Within r2SCAN, InCd2AgSe4 (I-42m, tetragonal) is found to have a volume of the unit cell (Z = 2) of 455.4 Å³. Pb2SnSiP4 (I-4) was studied in PET-OMat-S (machine-learned potential), where its cell volume V (16 atoms) equals 412.6 Å³ and its volume per atom equals 25.79 Å³. ScBN2 (P3m1, trigonal) was studied in PBE, where its unit cell volume equals 41.12 Å³, its number of formula units Z equals 1 and its volume per atom equals 10.28 Å³. Within AM05, InMo2C (R3m, rhombohedral) is found to have a cell volume (hexagonal axes) of 170.7 Å³ and a number of atoms in the cell of 12. Within r2SCAN, Ag2S (P212121) is found to have a unit cell volume of 219.5 Å³ and a number of atoms in the cell of 12. Within r2SCAN, Ir6TaMg5 (Immm, orthorhombic) is found to have a cell volume V of 358.3 Å³ and a number of atoms in the cell of 24. Within r2SCAN, In11Ba (I41/amd, tetragonal) is found to have a unit cell volume (Z = 4) of 1372 Å³ and a volume per atom of 28.59 Å³. Within PW91, Ti4ZrHfN6 (C2/m, monoclinic) is found to have a unit cell volume of 252.8 Å³ and a number of atoms in the cell of 24. AlHg2CuS4 (I-42m, tetragonal) was studied in PBEsol+D3(BJ), where its cell volume V (Z = 2) equals 338.0 Å³. Within HSE06, CrB2 (P63/mmc, hexagonal) is found to have a unit-cell volume of 90.91 Å³ and a number of atoms in the cell of 12. Within PBE, monteponite (CdO) is found to have a unit cell volume (8 atoms) of 108.0 Å³. Cu3RuNi2Co (Imm2, orthorhombic) was studied in PET-OMat-S (machine-learned potential), where its conventional cell volume (14 atoms) equals 164.6 Å³ and its volume per atom equals 11.76 Å³. Within r2SCAN+rVV10, BaAs2P (C2/m) is found to have a unit-cell volume of 426.7 Å³, a number of atoms in the cell of 16 and a volume per atom of 26.67 Å³. AlScCs2Te4 (C2, monoclinic) was studied in PBEsol, where its unit cell volume equals 654.7 Å³ and its number of atoms in the cell equals 16. Y3Co3Zn (Cmcm) was studied in r2SCAN, where its unit cell volume (Z = 4) equals 535.4 Å³. Within r2SCAN+rVV10, C2H6Cd (P21/c, monoclinic) is found to have a unit-cell volume (Z = 4) of 357.5 Å³ and a volume per atom of 9.930 Å³.